Calculated properties

Within DFT (r2SCAN), ScH<sub>6</sub>P<sub>3</sub>O<sub>12</sub> (R3c) (remark: signs depend on the cell's orientation) is found to have a piezo coefficient d15 of 4.0 pC/N, a piezo coefficient d22 of -1.8 pC/N, a piezo coefficient d31 of -3.0 pC/N and a piezo coefficient d33 of 7.7 pC/N.
Ga<sub>3</sub>AsS<sub>3</sub> (Cm) was studied in DFT (r2SCAN) (remark: signs depend on the cell's orientation), where its piezo coefficient d11 equals 0.5 pC/N, its piezo coefficient d12 equals 1.0 pC/N, its piezo coefficient d13 equals 0.1 pC/N, its piezo coefficient d15 equals 3.6 pC/N, its piezo coefficient d24 equals 6.8 pC/N and its piezo coefficient d26 equals 8.6 pC/N.
In<sub>2</sub>ZnTe<sub>2</sub>Se<sub>2</sub> (P1) was studied in r2SCAN+rVV10 and r2SCAN (remark: signs depend on the cell's orientation), where its piezo coefficient d31 equals -1.9 pC/N, its piezo coefficient d32 equals 1.6 pC/N, its piezo coefficient d33 equals 0.2 pC/N, its piezo coefficient d34 equals 0.4 pC/N, its piezo coefficient d35 equals -1.6 pC/N and its piezo coefficient d36 equals 6.6 pC/N.
BiSr<sub>4</sub>O<sub>7</sub> (P2<sub>1</sub>) was studied in r2SCAN and HSE06 (remark: signs depend on the cell's orientation), where its piezo coefficient d14 equals -3.7 pC/N, its piezo coefficient d16 equals 5.2 pC/N, its piezo coefficient d21 equals -1.3 pC/N, its piezo coefficient d22 equals -1.9 pC/N, its piezo coefficient d23 equals 0.8 pC/N and its piezo coefficient d25 equals -0.1 pC/N.
Li2SnSe3 (Cc) was studied in r2SCAN+rVV10 and r2SCAN (remark: signs depend on the cell's orientation), where its piezo coefficient d31 equals -3.9 pC/N, its piezo coefficient d32 equals -2.8 pC/N, its piezo coefficient d33 equals 6.0 pC/N and its piezo coefficient d35 equals 0.7 pC/N.
Within r2SCAN+rVV10 and r2SCAN, YBiTe3 (R3m) (remark: signs depend on the cell's orientation) is found to have a piezo coefficient d15 of 12.5 pC/N, a piezo coefficient d22 of 8.7 pC/N, a piezo coefficient d31 of 1.9 pC/N and a piezo coefficient d33 of 19.6 pC/N.